Calculated properties

r²SCAN predicts that HfRu6Ga5 (#65) has an average QTAIM charge of Hf of 1.65 e, an average QTAIM charge of Ru of -0.66 e and an average QTAIM charge of Ga of 0.46 e.

r²SCAN gives RbAgYF5 (#15) an average QTAIM charge of Rb of 0.91 e, an average QTAIM charge of Ag of 0.76 e, an average QTAIM charge of Y of 2.38 e and an average QTAIM charge of F of -0.81 e.

r2SCAN+rVV10 gives Sr3CeTh2P6 (#12) an average QTAIM charge of Sr of 1.44 e, an average QTAIM charge of Ce of 1.74 e, an average QTAIM charge of Th of 2.09 e and an average QTAIM charge of P of -1.71 e.

r²SCAN predicts that Sr4Pd4Si3 (C2/c) has an average QTAIM charge of Sr of 1.34 e, an average QTAIM charge of Pd of -1.05 e and an average QTAIM charge of Si of -0.39 e.

r²SCAN predicts that IrCu3Zn (#11) has an average QTAIM charge of Ir of -0.74 e, an average QTAIM charge of Cu of 0.12 e and an average QTAIM charge of Zn of 0.37 e.

r²SCAN predicts that UFe2Ge2 (#139) has an average QTAIM charge of U of 1.48 e, an average QTAIM charge of Fe of 0.14 e and an average QTAIM charge of Ge of -0.87 e.

r²SCAN gives Zr5MnSb2 (#140) an average QTAIM charge of Zr of 0.97 e, an average QTAIM charge of Mn of -1.38 e and an average QTAIM charge of Sb of -1.72 e.

r²SCAN predicts that Pd5AlP (#123) has an average QTAIM charge of Pd of -0.35 e, an average QTAIM charge of Al of 1.72 e and an average QTAIM charge of P of 0.03 e.

r²SCAN predicts that Sr2PdO4 (#55) has an average QTAIM charge of Sr of 1.57 e, an average QTAIM charge of Pd of 1.40 e and an average QTAIM charge of O of -1.14 e.

r²SCAN predicts that Sc2IO6 (#136) has an average QTAIM charge of Sc of 2.13 e, an average QTAIM charge of I of 3.09 e and an average QTAIM charge of O of -1.23 e.

r2SCAN+rVV10 gives Rb2BeGeCl6 (R3m) an average QTAIM charge of Rb of 0.90 e, an average QTAIM charge of Be of 1.72 e, an average QTAIM charge of Ge of 1.13 e and an average QTAIM charge of Cl of -0.77 e.

r²SCAN gives Hf2PdZn3 (#69) an average QTAIM charge of Hf of 1.41 e, an average QTAIM charge of Pd of -1.30 e and an average QTAIM charge of Zn of -0.51 e.

r²SCAN predicts that Zr4Nb2C3P3 (#15) has an average QTAIM charge of Zr of 1.83 e, an average QTAIM charge of Nb of 1.57 e, an average QTAIM charge of C of -2.02 e and an average QTAIM charge of P of -1.46 e.

r²SCAN predicts that SrRh2InSi (P4/nmm) has an average QTAIM charge of Sr of 1.39 e, an average QTAIM charge of Rh of -1.04 e, an average QTAIM charge of In of 0.23 e and an average QTAIM charge of Si of 0.47 e.

r²SCAN gives RhPtSn4 (#123) an average QTAIM charge of Rh of -0.97 e, an average QTAIM charge of Pt of -1.32 e and an average QTAIM charge of Sn of 0.57 e.

r2SCAN+rVV10 gives Ba3Ga2Bi4 (#15) an average QTAIM charge of Ba of 1.29 e, an average QTAIM charge of Ga of 0.22 e and an average QTAIM charge of Bi of -1.07 e.

r²SCAN predicts that HoIrGe2 (#71) has an average QTAIM charge of Ho of 1.67 e, an average QTAIM charge of Ir of -1.39 e and an average QTAIM charge of Ge of -0.14 e.

r²SCAN predicts that LiYb3Cd2 (#164) has an average QTAIM charge of Li of 0.83 e, an average QTAIM charge of Yb of 0.99 e and an average QTAIM charge of Cd of -1.90 e.

r2SCAN+U gives CuMn7(PO4)12 (#1) an average QTAIM charge of Cu of 1.60 e, an average QTAIM charge of Mn of 2.17 e, an average QTAIM charge of P of 3.90 e and an average QTAIM charge of O of -1.32 e.

r²SCAN predicts that L10 PtZn (#123) has an average QTAIM charge of Pt of -0.68 e and an average QTAIM charge of Zn of 0.68 e.

r2SCAN+rVV10 predicts that Ti5P2Te4 (R-3m) has an average QTAIM charge of Ti of 1.41 e, an average QTAIM charge of P of -1.73 e and an average QTAIM charge of Te of -0.90 e.

r2SCAN+rVV10 gives Ba2SnTe4 (#11) an average QTAIM charge of Ba of 1.44 e, an average QTAIM charge of Sn of 0.77 e and an average QTAIM charge of Te of -0.91 e.

r²SCAN predicts that YNi4Zn (#65) has an average QTAIM charge of Y of 1.72 e, an average QTAIM charge of Ni of -0.42 e and an average QTAIM charge of Zn of -0.03 e.

r2SCAN+rVV10 predicts that In2S3 (P61) has an average QTAIM charge of In of 1.36 e and an average QTAIM charge of S of -0.91 e.

r²SCAN predicts that TaPt9Al2 (#123) has an average QTAIM charge of Ta of 1.88 e, an average QTAIM charge of Pt of -0.68 e and an average QTAIM charge of Al of 2.11 e.

r²SCAN predicts that SrCo4Ga8 (#139) has an average QTAIM charge of Sr of 1.27 e, an average QTAIM charge of Co of -0.22 e and an average QTAIM charge of Ga of -0.05 e.

r2SCAN+U+rVV10 predicts that WSCl4 (#2) has an average QTAIM charge of W of 2.25 e, an average QTAIM charge of S of -0.31 e and an average QTAIM charge of Cl of -0.48 e.

r2SCAN+rVV10 gives Sc4PI5 (#12) an average QTAIM charge of Sc of 1.53 e, an average QTAIM charge of P of -2.37 e and an average QTAIM charge of I of -0.75 e.

r²SCAN predicts that Ti2TeS2 (#11) has an average QTAIM charge of Ti of 1.57 e, an average QTAIM charge of Te of -0.70 e and an average QTAIM charge of S of -1.22 e.

r2SCAN+U+rVV10 gives Ag2MnCl6 (#148) an average QTAIM charge of Ag of 0.67 e, an average QTAIM charge of Mn of 1.64 e and an average QTAIM charge of Cl of -0.50 e.

r²SCAN predicts that Sr3Mg2Ga4 (C2/m) has an average QTAIM charge of Sr of 1.32 e, an average QTAIM charge of Mg of 1.23 e and an average QTAIM charge of Ga of -1.61 e.

r²SCAN predicts that Sr2NiPt3Sb4 (#115) has an average QTAIM charge of Sr of 1.44 e, an average QTAIM charge of Ni of -0.18 e, an average QTAIM charge of Pt of -1.14 e and an average QTAIM charge of Sb of 0.18 e.